Simulation summary

When MoPt2-type WPt2 is calculated with PET-OMAD-S (machine-learned potential), the volume of the unit cell (Z = 2) is 89.73 Å³ and the volume per atom is 14.95 Å³.
We ran r²SCANh+SOC on ordered Ca2PCl0.5I0.5 in R-3m, No. 166 and found that its unit cell volume (hexagonal axes, 24 atoms) is 662.3 Å³ and its volume per atom is 27.60 Å³.
We ran vdW-DF3-opt2 on Sr6Pb12(OH)4S15Br2 in Cm, No. 8 and found that its conventional cell volume is 2079 Å³ and its number of formula units Z is 2.
When K2NiF4-type Ba2PbO4 is calculated with HSE06 hybrid DFT, the cell volume V (Z = 2) is 246.0 Å³.
When BeCdHgTe3 in Cm, No. 8 is calculated with PET-MAD-S 1.6 (machine-learned potential), the unit cell volume (Z = 2) is 365.5 Å³ and the volume per atom is 30.46 Å³.
We ran r2SCAN meta-GGA on Pt4GeSi in P4/mmm and found that its cell volume V is 96.35 Å³ and its number of atoms in the cell is 6.
We ran r²SCAN+rVV10 on HfSnSe3 in Pnma, No. 62 and found that its unit cell volume (Z = 4) is 537.2 Å³.
We ran DFT (PBEsol) on ordered InP0.6As0.4 in Imm2, No. 44 and found that its cell volume (20 atoms) is 529.3 Å³.
When MgZnSSe in P3m1, No. 156 is calculated with DFT (PBE), the conventional cell volume is 93.58 Å³, the number of formula units Z is 1 and the volume per atom is 23.40 Å³.
We ran PET-MAD-S 1.6 (machine-learned potential) on ordered YTe0.125Se0.125S0.75 in Immm, No. 71 and found that its unit cell volume is 719.6 Å³, its number of atoms in the cell is 32 and its volume per atom is 22.49 Å³.
When Ti2CoN2 in I4/mmm, No. 139 is calculated with r2SCAN meta-GGA, the unit cell volume (Z = 2) is 99.54 Å³.
When AgBC4N4 in P-43m, No. 215 is calculated with HSE06 hybrid DFT, the unit cell volume (Z = 1) is 193.4 Å³.